{"compound": "ZrVO4F", "space_group": "C2/m", "method": "r2SCAN", "effective mass of electrons [m₀]": 1.70}
{"compound": "Gd2Pd2O7 pyrochlore", "method": "r2SCAN", "effective mass of electrons [m₀]": 1.10}
{"compound": "Ag3OsF8", "space_group": "P2", "method": "r2SCAN+rVV10", "effective mass of electrons [m₀]": 38.00}
{"compound": "SrV2PdS8", "space_group": "P-3", "method": "LDA+U", "effective mass of electrons [m₀]": 0.55}
{"compound": "chalcopyrite AgGaTe2", "system": "+0.5% biaxial strain in the (001) plane", "method": "PBEsol", "remark": "doubtful: the gap is so narrow that the bands may be inverted", "effective mass of electrons [m₀]": 0.04}
{"compound": "(H3O)NO3", "space_group": "Pna21", "method": "r2SCAN+rVV10", "effective mass of electrons [m₀]": 6.10}
{"compound": "Cs2KIrO6", "space_group": "Fm-3m", "method": "r2SCAN", "effective mass of electrons [m₀]": 1.40}
{"compound": "Cs3B3Se10", "space_group": "P-1", "method": "r2SCAN+rVV10", "effective mass of electrons [m₀]": 2.80}
{"compound": "MgMn5O7F", "space_group": "R3m", "method": "r2SCAN+U", "effective mass of electrons [m₀]": 3.00}
{"compound": "C5H3N3O5", "space_group": "Pna21", "method": "r2SCAN+rVV10", "effective mass of electrons [m₀]": 5.50}
{"compound": "CH3NH3SnBr3", "space_group": "Pm", "method": "r2SCAN+rVV10", "effective mass of electrons [m₀]": 0.37}
{"compound": "Pb3Ti2O7", "space_group": "I4/mmm", "method": "r2SCAN", "effective mass of electrons [m₀]": 0.75}
{"compound": "Sr3LaCo4O12", "space_group": "Pm", "method": "r2SCAN+U", "effective mass of electrons [m₀]": 33.00}
{"compound": "CsNaPdSi2", "space_group": "P-6m2", "method": "HSE12", "effective mass of electrons [m₀]": 0.36}
{"compound": "C14H8S6", "space_group": "P21/c", "method": "r2SCAN+D3(BJ)", "effective mass of electrons [m₀]": 2.39}
{"compound": "MgCd2ZnSO3", "space_group": "Pm", "method": "r2SCAN", "effective mass of electrons [m₀]": 0.21}